YRhSn (P-62m) by the RPA on formation and cohesion (on PBEsol's orbitals) (remark: from white Sn) -> formation energy by the RPA -0.98 eV per atom
AlGaTi₂ (P4/mmm, tetragonal) by the RPA on formation and cohesion (on PBEsol's orbitals) (remark: from hcp Ti) -> formation energy by the RPA -0.46 eV per atom
NbLiN₂ (R3̄m, rhombohedral) by the RPA on formation and cohesion (on PBE's orbitals) -> formation energy by the RPA -0.94 eV per atom, cohesive energy by the RPA 5.41 eV per atom
SrAs₃ (C2/m, monoclinic) by the RPA on formation and cohesion (on PBEsol's orbitals) -> formation energy by the RPA -0.69 eV per atom
TcScSi (Pnma, orthorhombic) by the RPA on formation and cohesion (on PBEsol's orbitals) -> formation energy by the RPA -0.73 eV per atom, cohesive energy by the RPA 5.67 eV per atom
ZrPt (Pnma) by the RPA on formation and cohesion (on PBEsol's orbitals) (remark: from hcp Zr) -> formation energy by the RPA -1.12 eV per atom; vs experiment: ZrPt (Cmcm): formation enthalpy -190 kJ/mol
LaPt (Cmcm) by the RPA on formation and cohesion (on PBEsol's orbitals) -> formation energy by the RPA -1.11 eV per atom; vs experiment: formation enthalpy -199 kJ/mol (298 K, high temperature calorimetry)
Li₉BN₄ (P2/m, monoclinic) by the RPA on formation and cohesion (on PBEsol's orbitals) -> formation energy by the RPA -0.60 eV per atom, cohesive energy by the RPA 3.31 eV per atom
AuYGe (P6₃mc, hexagonal) by the RPA on formation and cohesion (on PBEsol's orbitals) -> formation energy by the RPA -0.89 eV per atom, cohesive energy by the RPA 4.53 eV per atom